DFT results

hafnon (hafnium orthosilicate), F substituting for O paired with La substituting for Hf (F_O–La_Hf) by r2SCAN (remark: the host may rearrange around F_O–La_Hf(-2); the host may rearrange around F_O(-1)) → pairing energy for (F_O–La_Hf)[2-] formed from F_O[-] + La_Hf[-] (> 0 is attractive) -0.01 eV
anatase titania, vacant O site paired with an interstitial H atom (Va_O–H_i) by HSE06 → pairing energy for Fermi level at the host's own trapped hole's level (> 0 is attractive) -0.16 eV, pairing energy for Fermi level in the middle of the gap (> 0 is attractive) -0.16 eV
hexagonal gallium(III) nitride, C substituting for N paired with Sn substituting for Ga (C_N–Sn_Ga) by HSE06 (remark: the host may rearrange around C_N(+3)) → pairing energy for Fermi level at the valence band maximum (> 0 is attractive) -0.09 eV
zinc-blende GaP in F-43m, Mg on Ga's site next to Si on Ga's site by HSE06 → pairing energy for Fermi level at the valence band maximum (> 0 is attractive) 0.38 eV, pairing energy for Fermi level in the middle of the gap (> 0 is attractive) 0.38 eV, pairing energy for Fermi level at the conduction band minimum (> 0 is attractive) 0.38 eV, pairing energy for neutral pair from neutral constituents (> 0 is attractive) 2.62 eV
4H-silicon carbide in P6_3mc, P substituting for C paired with a vacant Si site (P_C–Va_Si) by r2SCAN (remark: P_C–v_Si can rearrange into a lower defect; v_Si can rearrange into a lower defect) → pairing energy for (P_C–Va_Si)[2-] formed from P_C[+] + Va_Si[3-] (> 0 is attractive) 3.53 eV
monoclinic hafnia in P2_1/c, W substituting for Hf paired with an interstitial H atom (W_Hf–H_i) by HSE06 (remark: some electrons of W_Hf–H_i(-2) may be the host's own) → pairing energy for (W_Hf–H_i)[2-] formed from W_Hf[-] + H_i[-] (> 0 is attractive) -0.02 eV
ordered Hf0.5Zr0.5O2 in Pc, Mg substituting for Hf paired with Mg substituting for Hf (Mg_Hf–Mg_Hf), an ordered alloy by HSE06 (remark: the host may rearrange around Mg_Hf–Mg_Hf(0); the host may rearrange around Mg_Hf(0)) → pairing energy for neutral pair from neutral constituents (> 0 is attractive) 1.95 eV
alpha-Al2O3 in R-3c, C on Al's site next to interstitial H by HSE06 (remark: C_Al–H_i(-4) can rearrange into a lower defect; some electrons of C_Al–H_i(-4) may be the host's own; C_Al–H_i(-4) may not be converged; the host may rearrange around C_Al(-3)) → pairing energy for (C_Al–H_i)[4-] formed from C_Al[3-] + H_i[-] (> 0 is attractive) 2.04 eV
diamond-cubic germanium in Fd-3m, substitutional Ga atom paired with an interstitial O atom (Ga_Ge–O_i) by r2SCAN → pairing energy for (Ga_Ge–O_i)[-] formed from Ga_Ge[-] + O_i[0] (> 0 is attractive) -0.02 eV
α-quartz silicon dioxide, C substituting for O paired with Mg substituting for Si (C_O–Mg_Si) by HSE06 (remark: C_O–Mg_Si(+1) may not be converged) → pairing energy for (C_O–Mg_Si)[+] formed from C_O[2+] + Mg_Si[-] (> 0 is attractive) 7.66 eV
wurtzite zinc(II) oxide, vacant O site paired with an interstitial H atom (Va_O–H_i) by r2SCAN → pairing energy for (Va_O–H_i)[3+] formed from Va_O[2+] + H_i[+] (> 0 is attractive) -0.63 eV
Cu2O in Pn-3m, Cl on O's site next to a vacancy of Cu by r2SCAN → pairing energy for (Cl_O–Va_Cu)[0] formed from Cl_O[+] + Va_Cu[-] (> 0 is attractive) 1.78 eV, pairing energy for (Cl_O–Va_Cu)[-] formed from Cl_O[0] + Va_Cu[-] (> 0 is attractive) 1.02 eV
zinc-blende SiGe in F-43m, As on Si's site next to interstitial F, an ordered alloy by HSE06 (remark: F_i can rearrange into a lower defect) → pairing energy for Fermi level in the middle of the gap (> 0 is attractive) 0.35 eV, pairing energy for Fermi level at the conduction band minimum (> 0 is attractive) 0.35 eV, pairing energy for neutral pair from neutral constituents (> 0 is attractive) 1.45 eV
diamond cubic Si in Fd-3m, N on Si's site next to interstitial O by HSE06 → pairing energy for Fermi level at the valence band maximum (> 0 is attractive) 0.79 eV, pairing energy for Fermi level in the middle of the gap (> 0 is attractive) 0.95 eV, pairing energy for Fermi level at the conduction band minimum (> 0 is attractive) 0.91 eV, pairing energy for neutral pair from neutral constituents (> 0 is attractive) 0.95 eV
bixbyite In2O3 in Ia-3, Hf on In's site next to Mg on In's site by r2SCAN → pairing energy for (Hf_In–Mg_In)[+] formed from Hf_In[+] + Mg_In[0] (> 0 is attractive) 0.20 eV, pairing energy for (Hf_In–Mg_In)[0] formed from Hf_In[+] + Mg_In[-] (> 0 is attractive) 0.48 eV
carbon in Fd-3m, substitutional O atom paired with interstitial C (O_C–C_i) by r2SCAN → pairing energy for (O_C–C_i)[0] formed from O_C[0] + C_i[0] (> 0 is attractive) 9.10 eV
CaF2 in Fm-3m, La on Ca's site next to a vacancy of Ca by r2SCAN → pairing energy for (La_Ca–Va_Ca)[0] formed from La_Ca[+] + Va_Ca[-] (> 0 is attractive) 0.71 eV, pairing energy for (La_Ca–Va_Ca)[-] formed from La_Ca[+] + Va_Ca[2-] (> 0 is attractive) 1.19 eV
hexagonal lanthana, interstitial H atom paired with interstitial O (H_i–O_i) by PBE0 (remark: the host may rearrange around H_i–O_i(-3); H_i–O_i(-3) may not be converged) → pairing energy for (H_i–O_i)[3-] formed from H_i[-] + O_i[2-] (> 0 is attractive) 0.20 eV
rutile germania, N substituting for O paired with Si substituting for Ge (N_O–Si_Ge) by HSE06 (remark: N_O–Si_Ge(+5) may not be converged; N_O(+5) can rearrange into a lower defect; N_O(+5) may not be converged; the host may rearrange around N_O(+5)) → pairing energy for Fermi level at the valence band maximum (> 0 is attractive) 1.84 eV
monoclinic ZrO2 in P21/c, C on O's site next to Sr on Zr's site by HSE06 (remark: C_O–Sr_Zr(+4) is lower with its parts further apart; the host may rearrange around C_O–Sr_Zr(+4); C_O–Sr_Zr(+4) may not be converged; C_O(+6) may not be converged; the host may rearrange around Sr_Zr(+2)) → pairing energy for Fermi level at the host's own trapped hole's level (> 0 is attractive) 0.21 eV
w-aluminum nitride, Ga substituting for Al paired with Ge substituting for Al (Ga_Al–Ge_Al) by PBE0 → pairing energy for (Ga_Al–Ge_Al)[+] formed from Ga_Al[0] + Ge_Al[+] (> 0 is attractive) 0.02 eV, pairing energy for (Ga_Al–Ge_Al)[-] formed from Ga_Al[0] + Ge_Al[-] (> 0 is attractive) 0.02 eV
monoclinic gallium(III) oxide, Zn substituting for Ga paired with interstitial Ga (Zn_Ga–Ga_i) by PBE0 → pairing energy for (Zn_Ga–Ga_i)[2+] formed from Zn_Ga[-] + Ga_i[3+] (> 0 is attractive) 2.22 eV
cubic yttria, Al substituting for Y paired with Ge substituting for Y (Al_Y–Ge_Y) by r2SCAN (remark: the host may rearrange around Al_Y–Ge_Y(+3)) → pairing energy for (Al_Y–Ge_Y)[3+] formed from Al_Y[2+] + Ge_Y[+] (> 0 is attractive) 0.36 eV
ZrSiO4 in I41/amd, F on O's site next to interstitial H by HSE06 → pairing energy for Fermi level at the valence band maximum (> 0 is attractive) -0.23 eV, pairing energy for Fermi level in the middle of the gap (> 0 is attractive) -0.23 eV, pairing energy for neutral pair from neutral constituents (> 0 is attractive) 3.44 eV